DFT results

* ScPdAuAl in F-43m, 197Au Mössbauer spectrum: r²SCAN quadrupole splitting (Au) 0.00 mm/s
* Sr3InO in C2/m: r²SCAN+rVV10 resistivity times mean free path along worst axis 257 ×10⁻¹⁶ Ω m², spin polarisation of current -6 %
* CaGa2VO6 in C2/c: r²SCAN+U mean Bader basin volume (Ca) 12.4 Å³, mean Bader basin volume (Ga) 8.1 Å³, mean Bader basin volume (V) 8.9 Å³, mean Bader basin volume (O) 15.5 Å³
* CsIn3O5 in Pnma: r²SCAN mean phonon frequency (Cs) 77 cm-1, mean phonon frequency (In) 167 cm-1, mean phonon frequency (O) 394 cm-1
* Sc5HfMn4 in P4/mmm: PBEsol bulk modulus 81 GPa
* spinel MnRh2O4: r²SCAN+U energy above hull 0.0 meV/atom, density 6.70 g/cm³
* RhAsS in Pca21, electrons: HSE06 + SOC Seebeck coefficient at 300 K (doping 1e+18 per cm³) -534 μV/K, Seebeck coefficient at 300 K (doping 1e+19 per cm³) -341 μV/K, Seebeck coefficient at 300 K (doping 1e+20 per cm³) -177 μV/K, Seebeck coefficient at 300 K (doping 1e+21 per cm³) -82 μV/K
* CoNiGa2 in P4/mmm: r²SCAN colour CIELAB (L*) 73, colour CIELAB (a*) 1, colour CIELAB (b*) 1, colour CIELAB (C*) 2
* YZnPO in R-3m: r²SCAN shear modulus 62 GPa, Young's modulus 156 GPa
* AlP0.108As0.892 in F-43m, random alloy: HSE06 calculated band gap with spin-orbit coupling 2.00 eV, least direct gap at the points calculated 3.00 eV, calculated gap bowing 0.21 eV
* Na3Cu2FeO6 in C2/m, gap: HSE06, wavelength: 257, period: 104, width: 31, height: 155: Meep, on r²SCAN+U with the gap of HSE06 wire-grid extinction ratio at 257 nm 9.6 dB, wire-grid transmittance at 257 nm 38 %
* Rb3In3RhO8 in R-3m: HSE06 calculated band gap 1.47 eV